{"formula": "c-indium oxide", "case": "C dopant on an O site paired with an Al dopant on an In site (C_O–Al_In)", "xc": "DFT (r2SCAN)", "(4+/2+) defect level above the top of the valence band [eV]": 1.43}
{"formula": "TeO3 (tellurium trioxide)", "sg": "R-3c", "case": "Li interstitial defect (Li_i)", "xc": "hybrid DFT (HSE06)", "(+/0) defect level above the top of the valence band [eV]": 2.89, "(+/0) defect level below the bottom of the conduction band [eV]": 0.04}
{"formula": "Na3SbO3", "sg": "I-43m", "case": "Na on Sb's site", "xc": "hybrid DFT (HSE06)", "(0/-) defect level above the top of the valence band [eV]": 1.55, "(0/-) defect level below the bottom of the conduction band [eV]": 2.53, "(-/2-) defect level above the top of the valence band [eV]": 2.00, "(-/2-) defect level below the bottom of the conduction band [eV]": 2.09}
{"formula": "CdCuAgSiS4", "sg": "I-4", "case": "Ho dopant on a Cd site (Ho_Cd)", "xc": "DD-RSH-CAM", "remark": "4f levels left out", "(+/0) defect level above the top of the valence band [eV]": 2.64, "(+/0) defect level below the bottom of the conduction band [eV]": 0.07}
{"formula": "galena (lead sulfide)", "case": "W interstitial defect (W_i)", "xc": "r2SCAN+rVV10 with HSE06 band edges", "remark": "further charges may be stable", "(6+/5+) defect level above the top of the valence band [eV]": 0.07, "(6+/5+) defect level below the bottom of the conduction band [eV]": 0.74, "(5+/4+) defect level above the top of the valence band [eV]": 0.11, "(5+/4+) defect level below the bottom of the conduction band [eV]": 0.70, "(4+/3+) defect level above the top of the valence band [eV]": 0.70, "(4+/3+) defect level below the bottom of the conduction band [eV]": 0.11}
{"formula": "rutile tin dioxide", "sg": "P42/mnm", "case": "vacant Sn site (Va_Sn)", "xc": "DFT (r2SCAN)", "remark": "the host may rearrange around v_Sn(-1); v_Sn can rearrange into a lower defect", "(-/3-) defect level above the top of the valence band [eV]": 1.24}
{"formula": "Ca3WO6 (tricalcium tungstate)", "sg": "R-3", "case": "H interstitial defect (H_i)", "xc": "r2SCAN with HSE06 band edges", "(+/0) defect level above the top of the valence band [eV]": 3.64, "(+/0) defect level below the bottom of the conduction band [eV]": 1.24}
{"formula": "Li2HfF6 (lithium hexafluorohafnate)", "sg": "P-31m", "case": "S dopant on a F site (S_F)", "xc": "hybrid DFT (HSE06)", "remark": "further charges may be stable", "(3+/2+) defect level above the top of the valence band [eV]": 3.14, "(3+/2+) defect level below the bottom of the conduction band [eV]": 6.76, "(2+/+) defect level above the top of the valence band [eV]": 3.16, "(2+/+) defect level below the bottom of the conduction band [eV]": 6.74, "(+/0) defect level above the top of the valence band [eV]": 4.35, "(+/0) defect level below the bottom of the conduction band [eV]": 5.55}
{"formula": "C-type scandium oxide", "case": "vacant Sc site (Va_Sc)", "xc": "PBE0", "remark": "the host may rearrange around v_Sc(+1)", "(+/0) defect level above the top of the valence band [eV]": 1.27}
{"formula": "zircon lutetium orthovanadate", "case": "Lu interstitial (Lu_i)", "xc": "hybrid DFT (HSE06)", "remark": "further charges may be stable", "(3+/2+) defect level above the top of the valence band [eV]": 2.37, "(3+/2+) defect level below the bottom of the conduction band [eV]": 2.11, "(2+/+) defect level above the top of the valence band [eV]": 2.93, "(2+/+) defect level below the bottom of the conduction band [eV]": 1.55}
{"formula": "Ba2OTe", "sg": "P4/nmm", "case": "N on Te's site", "xc": "r2SCAN+rVV10 with HSE06 band edges", "(+/0) defect level above the top of the valence band [eV]": 0.89, "(+/0) defect level below the bottom of the conduction band [eV]": 1.71, "(0/-) defect level above the top of the valence band [eV]": 1.87, "(0/-) defect level below the bottom of the conduction band [eV]": 0.74}
{"formula": "Mg2PN3", "sg": "Cmc21", "case": "N vacancy, site 8b at 0.14 0.2 0.55", "xc": "r2SCAN with HSE06 band edges", "remark": "further charges may be stable", "(-/2-) defect level above the top of the valence band [eV]": 4.42, "(-/2-) defect level below the bottom of the conduction band [eV]": 0.64, "(2-/3-) defect level above the top of the valence band [eV]": 4.77, "(2-/3-) defect level below the bottom of the conduction band [eV]": 0.29}
{"formula": "WY6O12", "sg": "R-3", "case": "F dopant on an O site (F_O), site 18f at 0.03 0.22 0.4", "xc": "hybrid DFT (HSE06)", "(+/0) defect level above the top of the valence band [eV]": 3.55, "(+/0) defect level below the bottom of the conduction band [eV]": 0.98}
{"formula": "Y2Mo3O12 (yttrium molybdate)", "sg": "Pba2", "case": "H interstitial defect (H_i)", "xc": "DD-RSH-CAM", "(+/0) defect level above the top of the valence band [eV]": 5.08, "(+/0) defect level below the bottom of the conduction band [eV]": 1.94, "(0/-) defect level above the top of the valence band [eV]": 6.62, "(0/-) defect level below the bottom of the conduction band [eV]": 0.40}
{"formula": "AlTlGeS3", "sg": "P21/m", "case": "Mg dopant on an Al site (Mg_Al)", "xc": "hybrid DFT (HSE06)", "(0/-) defect level above the top of the valence band [eV]": 0.01, "(0/-) defect level below the bottom of the conduction band [eV]": 1.10}
{"formula": "Ge5Si11", "sg": "P1", "case": "Ga dopant on a Ge site (Ga_Ge), site 1a at 0.49 0.43 0.69", "xc": "DD-RSH-CAM", "(0/-) defect level above the top of the valence band [eV]": 0.03, "(0/-) defect level below the bottom of the conduction band [eV]": 0.97}
{"formula": "hexagonal Al4SiC4", "case": "N dopant on a C site (N_C), site 2b at 1/3 2/3 0.98", "xc": "hybrid DFT (HSE06)", "remark": "further charges may be stable", "(+/0) defect level above the top of the valence band [eV]": 1.91, "(+/0) defect level below the bottom of the conduction band [eV]": 0.02}
{"formula": "HgLiCsTe2", "sg": "I-4m2", "case": "Hg antisite on the Cs site (Hg_Cs)", "xc": "r2SCAN+rVV10 with HSE06 band edges", "remark": "further charges may be stable", "(+/-) defect level above the top of the valence band [eV]": 0.34, "(+/-) defect level below the bottom of the conduction band [eV]": 1.16}
{"formula": "InBiS3", "sg": "Pnma", "case": "vanadium dopant on an In site", "xc": "hybrid DFT (HSE06)", "(2+/+) defect level above the top of the valence band [eV]": 0.28, "(2+/+) defect level below the bottom of the conduction band [eV]": 1.90, "(+/0) defect level above the top of the valence band [eV]": 0.47, "(+/0) defect level below the bottom of the conduction band [eV]": 1.70, "(0/-) defect level above the top of the valence band [eV]": 1.66, "(0/-) defect level below the bottom of the conduction band [eV]": 0.52}
{"formula": "karrooite (MgTi2O5)", "sg": "Cmcm", "case": "interstitial O", "xc": "hybrid DFT (HSE06)", "(0/2-) defect level above the top of the valence band [eV]": 3.17, "(0/2-) defect level below the bottom of the conduction band [eV]": 1.31}
{"formula": "Zn4SeS3", "sg": "P-43m", "case": "interstitial S", "xc": "hybrid DFT (HSE06)", "(2+/+) defect level above the top of the valence band [eV]": 0.13, "(2+/+) defect level below the bottom of the conduction band [eV]": 2.92, "(+/0) defect level above the top of the valence band [eV]": 0.43, "(+/0) defect level below the bottom of the conduction band [eV]": 2.63, "(0/2-) defect level above the top of the valence band [eV]": 2.90, "(0/2-) defect level below the bottom of the conduction band [eV]": 0.16}
{"formula": "10H-silicon carbide", "sg": "P3m1", "case": "Al dopant on a Si site (Al_Si), site 1b at 1/3 2/3 0.1", "experimental value": "SiC (4H, P63mc): defect level above the valence band = 195 meV (for Al, acceptor, shallower of two levels, extended Hall analysis); SiC (6H, P63mc): defect level above the valence band = 239 meV (for Al, acceptor, h site (Si site))", "xc": "r2SCAN with HSE06 band edges", "remark": "further charges may be stable", "(0/-) defect level above the top of the valence band [eV]": 0.51, "(0/-) defect level below the bottom of the conduction band [eV]": 2.39}
{"formula": "Sc2SrS4", "sg": "Pnma", "case": "Mg dopant on a Sc site (Mg_Sc), site 4c at 0.06 0.25 0.39", "xc": "r2SCAN with HSE06 band edges", "remark": "further charges may be stable", "(+/-) defect level above the top of the valence band [eV]": 0.16, "(+/-) defect level below the bottom of the conduction band [eV]": 2.18}
{"formula": "Cu2La2O2TeS", "sg": "P4mm", "case": "vacant Te site (Va_Te)", "xc": "DD-RSH-CAM", "(2+/0) defect level above the top of the valence band [eV]": 0.68, "(2+/0) defect level below the bottom of the conduction band [eV]": 1.91}